Computed values

According to r2SCAN, Ba₂RhAgGa (P4/nmm, No. 129) has a stiffness coefficient c11 of 69.6 GPa, a stiffness coefficient c12 of 31.2 GPa, a stiffness coefficient c13 of 10.8 GPa, a stiffness coefficient c33 of 18.1 GPa, a stiffness coefficient c44 of 6.3 GPa and a stiffness coefficient c66 of 30.7 GPa.

According to r2SCAN, V₂W₂Mo₅ (P1̄, No. 2) has a stiffness coefficient c24 of -0.4 GPa, a stiffness coefficient c25 of -21.8 GPa, a stiffness coefficient c26 of 14.4 GPa, a stiffness coefficient c34 of -1.3 GPa, a stiffness coefficient c35 of 22.8 GPa and a stiffness coefficient c36 of -14.6 GPa.

At the r2SCAN level, AgAlGeO₄ (I4̄, No. 82) shows a stiffness coefficient c11 of 115 GPa, a stiffness coefficient c12 of 56.8 GPa, a stiffness coefficient c13 of 67.0 GPa, a stiffness coefficient c33 of 94.8 GPa, a stiffness coefficient c44 of 29.7 GPa and a stiffness coefficient c66 of 30.3 GPa.

At the r2SCAN level, La2CoNi2 (Immm) shows a stiffness coefficient c44 of 5.7 GPa, a stiffness coefficient c55 of 3.1 GPa and a stiffness coefficient c66 of 42.4 GPa.

According to r2SCAN, zinc tin trioxide (Pnma, No. 62) has a stiffness coefficient c11 of 349 GPa, a stiffness coefficient c12 of 129 GPa, a stiffness coefficient c13 of 140 GPa, a stiffness coefficient c22 of 300 GPa, a stiffness coefficient c23 of 122 GPa and a stiffness coefficient c33 of 319 GPa.

At the r2SCAN+rVV10 level, Rb₄Fe₂S₅ (P1̄, No. 2) shows a stiffness coefficient c44 of 15.8 GPa, a stiffness coefficient c55 of 9.9 GPa, a stiffness coefficient c66 of 14.5 GPa, a stiffness coefficient c14 of -0.9 GPa, a stiffness coefficient c15 of -3.0 GPa and a stiffness coefficient c16 of -2.5 GPa.

According to r2SCAN, Nb₃MoMn₈ (P1, No. 1) has a stiffness coefficient c11 of 246 GPa, a stiffness coefficient c12 of 45.9 GPa, a stiffness coefficient c13 of 61.0 GPa, a stiffness coefficient c22 of 246 GPa, a stiffness coefficient c23 of 48.8 GPa and a stiffness coefficient c33 of 254 GPa.

At the r2SCAN+rVV10 level, Sr2Ag3InBi4 (P-4m2) (remark: elastically unstable) shows a stiffness coefficient c11 of 53.1 GPa, a stiffness coefficient c12 of 54.4 GPa, a stiffness coefficient c13 of 38.4 GPa, a stiffness coefficient c33 of 67.8 GPa, a stiffness coefficient c44 of 9.3 GPa and a stiffness coefficient c66 of 8.1 GPa.

According to r2SCAN, Ca₂Co₁₂As₇ (P6̄, No. 174) has a stiffness coefficient c11 of 263 GPa, a stiffness coefficient c12 of 106 GPa, a stiffness coefficient c13 of 87.4 GPa, a stiffness coefficient c33 of 226 GPa and a stiffness coefficient c44 of 83.6 GPa.

According to r2SCAN, Zn4B6O12S (I-43m) has a stiffness coefficient c11 of 298 GPa, a stiffness coefficient c12 of 139 GPa and a stiffness coefficient c44 of 99.3 GPa.

According to r2SCAN, LaMn2Si2 (I4/mmm) has a stiffness coefficient c11 of 182 GPa, a stiffness coefficient c12 of 35.9 GPa, a stiffness coefficient c13 of 50.9 GPa, a stiffness coefficient c33 of 145 GPa, a stiffness coefficient c44 of 76.8 GPa and a stiffness coefficient c66 of 65.8 GPa.

According to r2SCAN, ZrMnSb₂ (P3̄m1, No. 164) has a stiffness coefficient c11 of 107 GPa, a stiffness coefficient c12 of 43.8 GPa, a stiffness coefficient c13 of 49.7 GPa, a stiffness coefficient c33 of 124 GPa, a stiffness coefficient c44 of 71.4 GPa and a stiffness coefficient c14 of -2.6 GPa.

According to r2SCAN, TaAl2 (Pnma) has a stiffness coefficient c11 of 285 GPa, a stiffness coefficient c12 of 121 GPa, a stiffness coefficient c13 of 62.8 GPa, a stiffness coefficient c22 of 240 GPa, a stiffness coefficient c23 of 90.4 GPa and a stiffness coefficient c33 of 277 GPa.

According to r2SCAN+rVV10, TiSn(PO₄)₂ (P2₁/m, No. 11) has a stiffness coefficient c46 of 1.6 GPa.

According to r2SCAN+rVV10, AuTa₂F₁₂ (P1̄, No. 2) has a stiffness coefficient c11 of 29.6 GPa, a stiffness coefficient c12 of 7.9 GPa, a stiffness coefficient c13 of 15.1 GPa, a stiffness coefficient c22 of 38.9 GPa, a stiffness coefficient c23 of 15.8 GPa and a stiffness coefficient c33 of 34.0 GPa.

According to r2SCAN, La₂Zn₃Si₆ (Cmcm, No. 63) has a stiffness coefficient c11 of 167 GPa, a stiffness coefficient c12 of 49.5 GPa, a stiffness coefficient c13 of 29.4 GPa, a stiffness coefficient c22 of 154 GPa, a stiffness coefficient c23 of 51.5 GPa and a stiffness coefficient c33 of 166 GPa.